DFT results

Q: What does r2SCAN meta-GGA give for MnGaSe3 (space group Pnma, #62) (T = 600 K) (remark: metallic, and in good metals electrons carry most of the heat; the lattice part leaves out scattering by electrons, so may be too high)?
A: The lattice thermal conductivity (a) is 0.68 W/(m K), the lattice thermal conductivity (b) is 2.1 W/(m K) and the lattice thermal conductivity (c) is 0.68 W/(m K).

Q: What does r2SCAN meta-GGA give for MgCdZn2S4 (space group I-42m)?
A: The powder d is 6.62 pm/V, the largest d with pump and harmonic polarised alike is 9.05 pm/V and the Miller ratio is 0.106 pm/V.